{"formula": "TaC(110)–Pt(001) interface", "xc": "r2SCAN+rVV10", "remark": "this method failed its lab check", "work of separation [J m⁻²]": 4.76, "metal–substrate work of adhesion Wa (not exceeding 2σ_metal) [J m⁻²]": 4.76, "contact angle (CA) [deg]": 25}